DFT results

Al3Sc (R-3m, #166); DFT-r2SCAN; 3d orbital population per Sc atom (occupied states): 2.2; normalized first moment of the occupied Sc 3d projected density of states about EF: -2.11 eV; 3p orbital population per Al atom (occupied states): 2.2; normalized first moment of the occupied Al 3p projected density of states about EF: -3.70 eV
C20H22N4O6S2 (P-1, #2); r2SCAN+rVV10; 2p orbital population per N atom (occupied states): 3.1; normalized first moment of the occupied N 2p projected density of states about the VBM: -4.41 eV; 3p orbital population per S atom (occupied states): 2.7; normalized first moment of the occupied S 3p projected density of states about the VBM: -4.66 eV
Al4AuPt3La2 (P-4m2, #115); DFT-r2SCAN; 5d orbital population per Au atom (occupied states): 9.6; normalized first moment of the occupied Au 5d projected density of states about EF: -5.42 eV; 3p orbital population per Al atom (occupied states): 2.1; normalized first moment of the occupied Al 3p projected density of states about EF: -3.13 eV
C12H10CuIN6 (P-1, #2); r2SCAN+rVV10; 1s orbital population per H atom (occupied states): 0.6; normalized first moment of the occupied H 1s projected density of states about the VBM: -7.36 eV; 5p orbital population per I atom (occupied states): 5.5; normalized first moment of the occupied I 5p projected density of states about the VBM: -2.44 eV
C10H8N2O8 (P21/c); r2SCAN+rVV10; 2p orbital population per C atom (occupied states): 2.4; normalized first moment of the occupied C 2p projected density of states about the VBM: -5.23 eV; 1s orbital population per H atom (occupied states): 0.4; normalized first moment of the occupied H 1s projected density of states about the VBM: -6.68 eV; 2p orbital population per O atom (occupied states): 4.7; normalized first moment of the occupied O 2p projected density of states about the VBM: -3.62 eV
Sn2AgBa (Cmcm, #63); DFT-r2SCAN; 5p orbital population per Sn atom (occupied states): 3.2; normalized first moment of the occupied Sn 5p projected density of states about EF: -2.26 eV
Rh3Pt3B2 (Cmcm); DFT-r2SCAN; 4d orbital population per Rh atom (occupied states): 8.2; normalized first moment of the occupied Rh 4d projected density of states about EF: -2.97 eV; 5d orbital population per Pt atom (occupied states): 8.8; normalized first moment of the occupied Pt 5d projected density of states about EF: -3.76 eV; 2p orbital population per B atom (occupied states): 2.4; normalized first moment of the occupied B 2p projected density of states about EF: -5.10 eV
GaPtPdMg (F-43m, #216); DFT-r2SCAN; 4p orbital population per Ga atom (occupied states): 2.6; normalized first moment of the occupied Ga 4p projected density of states about EF: -4.05 eV